Simulation summary

r2SCAN+rVV10 predicts that glassy 73In2O3–27Ga2O3 (mol%) (remark: a learned potential made the glass) has a vibrational entropy at 300 K of 2.63 k_B per atom and a zero-point energy of 62.7 meV/atom.

r2SCAN+rVV10 predicts that glassy 67.5TiO2–32.5Al2O3 (mol%) (remark: a learned potential made the glass) has a vibrational entropy at 300 K of 1.78 k_B per atom and a zero-point energy of 82.7 meV/atom.

r2SCAN+rVV10 gives glassy 91.3SiO2–5.4Al2O3–3.3P2O5 (mol%) (remark: a learned potential made the glass; the cells have voids) a vibrational entropy at 300 K of 1.68 k_B per atom and a zero-point energy of 104 meV/atom.

r2SCAN+rVV10 predicts that amorphous As10Se76S14 (remark: a learned potential made the glass) has a vibrational entropy at 300 K of 5.14 k_B per atom and a zero-point energy of 27.0 meV/atom.

r2SCAN+rVV10 predicts that glassy 64.8HfO2–9.9Al2O3–19.8ZrO2–5.5TiO2 (mol%) (remark: a learned potential made the glass) has a vibrational entropy at 300 K of 2.26 k_B per atom and a zero-point energy of 71.6 meV/atom.

r2SCAN+rVV10 gives glassy Ge36Sb18Si15Se31 (remark: a learned potential made the glass) a vibrational entropy at 300 K of 4.45 k_B per atom and a zero-point energy of 31.7 meV/atom.

r2SCAN+rVV10 gives glassy Ge34Sb34Te32 (remark: a learned potential made the glass) a vibrational entropy at 300 K of 5.42 k_B per atom and a zero-point energy of 21.4 meV/atom.

r2SCAN+rVV10 gives glassy 71.8TiO2–23.7Ta2O5–4.5Lu2O3 (mol%) (remark: a learned potential made the glass) a vibrational entropy at 300 K of 2.25 k_B per atom and a zero-point energy of 73.2 meV/atom.

r2SCAN+rVV10 predicts that glassy SiO0.24N1.173 (remark: a learned potential made the glass) has a vibrational entropy at 300 K of 1.21 k_B per atom and a zero-point energy of 111 meV/atom.

r2SCAN+rVV10 predicts that amorphous Si65B35 oxide (remark: a learned potential made the glass) has a vibrational entropy at 300 K of 1.67 k_B per atom and a zero-point energy of 113 meV/atom.

r2SCAN+rVV10 predicts that glassy Ge47Sb19Se34 (remark: a learned potential made the glass) has a vibrational entropy at 300 K of 4.82 k_B per atom and a zero-point energy of 26.2 meV/atom.

r2SCAN+rVV10 gives amorphous Ge50Se27Te23 (remark: a learned potential made the glass) a vibrational entropy at 300 K of 5.12 k_B per atom and a zero-point energy of 23.8 meV/atom.

r2SCAN+rVV10 gives glassy As11Te50Se39 (remark: a learned potential made the glass) a vibrational entropy at 300 K of 5.72 k_B per atom and a zero-point energy of 20.1 meV/atom.

r²SCAN predicts that amorphous Mg70Cu21Au9 (remark: a learned potential made the glass) has a vibrational entropy at 300 K of 4.05 k_B per atom and a zero-point energy of 32.5 meV/atom.

r2SCAN+rVV10 gives glassy C51H49 (mass density 1.536 g cm⁻³) (remark: a learned potential made the glass) a vibrational entropy at 300 K of 0.760 k_B per atom and a zero-point energy of 234 meV/atom.

r2SCAN+rVV10 predicts that glassy Si50Ge20Se30 (remark: a learned potential made the glass) has a vibrational entropy at 300 K of 3.50 k_B per atom and a zero-point energy of 44.6 meV/atom.